First-principles data

## HfSi2N4 [Pnma]
r²SCAN+rVV10 results
volume of the unit cell: 327.9 Å³
number of atoms in the cell: 28

## tetragonal magnesium rhodium hydride (Mg₄Rh₂H₁₁) [P4mm]
DFT-r2SCAN results
volume of the unit cell (17 atoms): 143.0 Å³

## HfBe2C2 [P-3m1]
DFT-r2SCAN results
volume of the unit cell (Z = 1): 46.00 Å³

## trigonal Al₂Ti₄ON [P3̄m1]
DFT-r2SCAN results
volume of the unit cell (8 atoms): 103.6 Å³

## T′-lanthanum cuprate
PET-OMat-S (machine-learned potential) results
volume of the unit cell: 203.9 Å³
number of formula units Z: 2

## TaW2Mo [P4mm]
EAM (force field) results
volume of the unit cell: 65.07 Å³
number of formula units Z: 1

## monoclinic intermetallic FeNiPt₈ [P2/m]
DFT-r2SCAN results
volume of the unit cell (10 atoms): 146.9 Å³

## orthorhombic RuCe₂N₃H [Immm]
DFT-r2SCAN results
volume of the unit cell (14 atoms): 170.8 Å³

## monoclinic mercury cadmium selenide (Hg₂CdSe₃) [Cc]
r²SCAN+rVV10 results
volume of the unit cell (24 atoms): 691.2 Å³

## tetragonal intermetallic SrPtGa₃ [I4mm]
HSE12s results
volume of the unit cell (Z = 2): 206.6 Å³
volume per atom: 20.66 Å³

## tetragonal intermetallic SrNbIr₂Al [I4̄m2]
DFT-PBEsol results
volume of the unit cell (Z = 2): 196.6 Å³
volume per atom: 19.66 Å³

## TiPtTe4 [P2/m]
rev-vdW-DF2 results
volume of the unit cell (Z = 1): 159.9 Å³

## Sc2Ag3Zn4 [P-3m1]
DFT-r2SCAN results
volume of the unit cell: 149.8 Å³
number of formula units Z: 1

## orthorhombic intermetallic ScZrZn₂ [Amm2]
DFT (LDA) results
volume of the unit cell: 141.4 Å³
number of formula units Z: 2

## tetragonal Al₂InVBa₂S₈ [P4̄2m]
r²SCAN+rVV10 results
volume of the unit cell: 371.4 Å³
number of formula units Z: 1
volume per atom: 26.53 Å³

## rhombohedral Ca₄Si₆BC [R3]
PET-MAD-S 1.6 (machine-learned potential) results
volume of the unit cell (hexagonal axes, Z = 3): 647.2 Å³
volume per atom: 17.98 Å³